{"compound": "MgB4 (magnesium tetraboride)", "space_group": "#62", "method": "hybrid DFT (HSE06)", "electronic dielectric constant": 9.91, "real part of the refractive index": 3.15, "optical birefringence": 0.535, "normal-incidence reflectivity from ε∞": 0.268, "high-frequency polarizability α∞ [Å³ per formula unit]": 7.93}